Simulation summary

With DFT-r2SCAN, we obtain for SrScCl5 (P2_1/c) a unit-cell volume of 785.7 Å³ and a number of formula units Z of 4.
With DFT-HSE06, we obtain for TaAgCu4 (F-43m) a volume of the unit cell of 322.6 Å³ and a number of formula units Z of 4.
Calculations on C2H6MgO6 (Pbca) with r2SCAN+rVV10 yield a unit-cell volume (60 atoms) of 519.0 Å³.
With PET-OMat-S (machine-learned potential), we obtain for Lu2MnNi2 (Immm) a unit-cell volume (10 atoms) of 173.1 Å³ and a volume per atom of 17.31 Å³.